Calculated properties

## BaMgSn2O6 [R3, #146]
MACE-MPA-0 (machine-learned potential) results
cell volume (hexagonal axes, Z = 3): 411.8 Å³

## zinc metasilicate [Pnma, #62]
SevenNet-l3i5 (machine-learned potential) results
cell volume (Z = 4): 171.9 Å³
volume per atom: 8.595 Å³

## Ir8Te3S9 [P1]
PET-OMAD-S+D3(BJ) (machine-learned potential) results
cell volume: 336.6 Å³
number of formula units Z: 1
volume per atom: 16.83 Å³

## wurtzite indium monoarsenide [P6_3mc, #186]
r2SCAN+D4 results
cell volume: 112.8 Å³
number of atoms in the cell: 4
volume per atom: 28.20 Å³

## Sc6GaB2Al3N12 [P31m, #157]
SevenNet-0 (machine-learned potential) results
cell volume: 280.8 Å³
number of formula units Z: 1

## Rh15B16IO48 [P-1, #2]
B3LYP results
cell volume (Z = 1): 756.0 Å³

## HfAg2In [P2/m, #10]
hybrid DFT (HSE06) results
cell volume (4 atoms): 80.23 Å³
volume per atom: 20.06 Å³

## bismuthinite (bismuth sulphide)
HSE06+D3 results
cell volume (20 atoms): 501.7 Å³